When C₂₂H₄₀N₂O₄ (P1̄) is calculated with r2SCAN+rVV10, the calculated minimum direct energy gap is 3.48 eV.
When CaThBr₆ (Pmma) is calculated with hybrid DFT (HSE06), the calculated minimum direct energy gap is 3.29 eV, the calculated Eg (with SOC) is 3.18 eV and the calculated min. direct gap (incl. SOC) is 3.18 eV.
When CdGaIO₆ (P3̄1c) is calculated with hybrid DFT (HSE06), the calculated minimum direct energy gap is 3.51 eV, the calculated Eg (with SOC) is 3.43 eV and the calculated min. direct gap (incl. SOC) is 3.52 eV.
When ordered CdTe₀.₂S₀.₈ (I4̄) is calculated with hybrid DFT (HSE06), the calculated minimum direct energy gap is 1.90 eV. In experiments on CdTe0.2S0.8 (alloy, wurtzite, P63mc), the optical gap is 2.0 eV (film, direct allowed transition, optical transmission).